r²SCAN+U gives CdCo3P8O24 (space group C2) a mean net atomic charge of Cd from Bader analysis of 1.50 e, a mean net atomic charge of Co from Bader analysis of 1.53 e, a mean net atomic charge of P from Bader analysis of 3.89 e and a mean net atomic charge of O from Bader analysis of -1.55 e.
r²SCAN predicts that Tm2MgGe2(110) (space group P4/mbm) (outermost layer Tm, subsurface Ge) has a workfunction of 2.92 eV.
HSE gives Sr2TaN3 (space group C2/c) a calculated minimum direct band gap of 3.56 eV, a calculated E_gap with SO coupling of 3.51 eV and a calculated minimum direct band gap with spin-orbit coupling of 3.55 eV.
r²SCAN+rVV10 predicts that C11H11Br2N2Sb (space group P21/m) has a NN H–C separation of 1.08 Å, a NN N–C separation of 1.34 Å, a NN C–Sb separation of 2.14 Å and a NN H–Br separation of 2.73 Å.
r²SCAN+rVV10 predicts that Nb3Cl8 (space group P-3m1) has a NN Nb–Cl separation of 2.43 Å.
r²SCAN+rVV10 predicts that P42/mnm MoO2(001) on a P63/mmc InSe(0001) substrate has a shortest distance across the interface of 2.72 Å and an interfacial dipole shift of -0.262 eV.
HSE gives interstitial Ni in ordered PbZr0.5Ti0.5O3 (space group R3m) (remark: further charges may be stable) a ZPL energy for hole capture by the +1 charge state of 2.10 eV, a relaxation energy for hole capture in charge state +1 of 1.27 eV, a mean phonon energy of the q → q + 1 hole-capture transition with q = +1 of 56 meV, a Huang–Rhys factor S (lower bound, hole capture, q = +1) of 22.6, a classical nonradiative hole-trapping barrier (defect charge +1 before capture) of 0.14 eV and a vertical emission energy for radiative hole capture by the +1 state of 0.83 eV.
r²SCAN predicts that Sc4C5(201) (space group Pbam) (outermost layer C, subsurface ScC) has a surface energy σ of 1.15 J/m2.
EAM (force field) gives the (100) surface of FePtPdNi (space group I-4m2) (5.7 Å film) a surface energy σ of 2.10 J/m2.
r²SCAN+rVV10 gives NaSbPo2 (space group C2/c) a density of states at the Fermi level of 0.015 per eV per atom.
r²SCAN+U+rVV10 predicts that RbScVCl6 (space group P-31c) has an electron effective mass m_n* (density of states) of 19 m0, an effective density of states in the conduction band at 300 K of 2.1e+21 cm⁻³, an energy offset of the next same-spin conduction band of 0.00 eV, an exchange splitting between the conduction band minima of the two spin channels of 0.00 eV, a m_h* (DOS) of 21 m0 and a valence-band effective DOS at 300 K of 2.4e+21 cm⁻³.
r²SCAN shifted to the HSE06 gap gives Ba9Ge4O (space group I4/m) a calculated energy difference ΔE (absorption onset minus band gap) of 0.16 eV, a direct-transition absorption onset at α = 10 × 10⁴ cm⁻¹ of 0.91 eV, an α at 589 nm (direct transitions only) of 47 per μm and an ideal solar cell efficiency for a 0.5 μm thick absorber with direct absorption only of 10.5 %.
r²SCAN+rVV10 predicts that Ge(IO3)4 (space group P-1) has an average volume per atom of 14.4 Å³ per atom.
r²SCAN predicts that an Y substitutional on La neighboring a N substitutional on O in A-La2O3 has a (0/-) CTL above the VBM of 1.65 eV.
r²SCAN gives Eu3SbO6 (space group R-3) a magnitude of m_s(Eu) with SOC of 6.41 μB and a net spin magnetisation including spin-orbit coupling of 19.93 μB per formula unit.
r²SCAN+rVV10 gives BiGaAlSe4 (space group P4/nnc) (300 K) a median mean free path (MFP) of heat-conducting phonons of 77 nm, a median group speed of heat-conducting phonon modes of 1.7 km s⁻¹ and a median lifetime of heat-carrying phonons of 47 ps.